La3Ag3Al2 in P21/m
functional: r2SCAN meta-GGA
remark: the magnetic order is undecided
net moment: 0.0 μB per atom

Ba2HfSe2S2 in I4/mmm, no. 139
functional: r2SCAN+rVV10
energy above hull: 0.0 meV/atom
cohesive energy: 5.46 eV/atom
density: 5.62 g/cm³
formation energy with spin-orbit coupling: -2.218 eV/atom

CaMg3Cu in Cmmm, no. 65
functional: r2SCAN meta-GGA
interband ε2 (3 eV): 3.8
interband ε2 (5 eV): 2.6

Mg3Zn2 in Immm
functional: r2SCAN meta-GGA
remark: metallic, and in good metals electrons carry most of the heat
bulk over shear modulus: 1.73
longitudinal sound speed: 5.11 km/s
transverse sound speed: 2.92 km/s
mean sound speed: 3.24 km/s
Debye temperature: 361 K
minimum lattice thermal conductivity: 0.85 W/(m K)

CaAl4 in I4/mmm, no. 139
functional: PBEsol+D3
density of states within about 0.2 eV of the Fermi level: 0.325 states/eV per atom

Pt2AuZn3 in P4/mmm, no. 123
functional: DFT-LDA
density of states within about 0.2 eV of the Fermi level: 0.266 states/eV per atom

HfTeCl2 in R3m, no. 160
functional: PET-MAD-S 1.6 (machine-learned potential)
remark: without LO-TO splitting
top optical phonon: 328 cm⁻¹

Ca5Ga4 in C2/m, no. 12
functional: r2SCAN meta-GGA
bulk modulus: 36 GPa

Ba3Au2Al2 in Immm, no. 71
functional: r2SCAN meta-GGA
absorption of a small sphere in water (400 to 700 nm): 31 μm²/μm³
absorption of a small sphere in water (700 to 1350 nm): 6.3 μm²/μm³

InGe3N3 in C2/c, no. 15
functional: r2SCAN meta-GGA
density: 4.99 g/cm³
cohesive energy: 4.01 eV/atom

BaTa2F11 in Ibam
functional: r2SCAN meta-GGA
mean Bader basin volume (Ba): 24.5 Å³
mean Bader basin volume (Ta): 9.7 Å³
mean Bader basin volume (F): 14.9 Å³

Fe10O9F11 in Pm, no. 6
functional: r2SCAN+U
mean Bader charge (Fe): 1.95 e
mean Bader charge (O): -1.20 e
mean Bader charge (F): -0.79 e